Computed values

Compound; Space group; Case; Functional; Frequency at which the normalised accumulated lattice thermal conductivity for 100 nm crystallites reaches 50% [cm^-1]; Frequency at which the normalised accumulated lattice thermal conductivity for 100 nm crystallites reaches 90% [cm^-1]
Cr4MgSe8; F-43m, cubic; at 300 K; DFT-r2SCAN; 43; 107
CoNi2TeO6; R3, rhombohedral; at 600 K; r²SCAN+U; 90; 177
SrCa3O4; Pm-3m; at 300 K; DFT-r2SCAN; 112; 270
CaLaMgAl2Si3O13H; P21/m, monoclinic; at 300 K; DFT-r2SCAN; 98; 429
Ba4SnP4; P42/nmc; at 300 K; r²SCAN+rVV10; 35; 83
NbSiO4; I41/amd, tetragonal; at 600 K; DFT-r2SCAN; 126; 334
Sr3LiAs2H; Pnma, orthorhombic; at 300 K; DFT-r2SCAN; 61; 119
RuSrBa2O6; I4/m, tetragonal; at 300 K; DFT-r2SCAN; 113; 407
GeSeS; Pmm2; at 300 K; r²SCAN+rVV10; 73; 141
BaLa2S4; Pnma; at 300 K; r²SCAN+rVV10; 51; 115
banalsite (Al4BaNa2Si4O16); Iba2, orthorhombic; at 300 K; DFT-r2SCAN; 65; 331
aluminium thiophosphate (AlPS4); I222, orthorhombic; at 600 K; r²SCAN+rVV10; 166; 314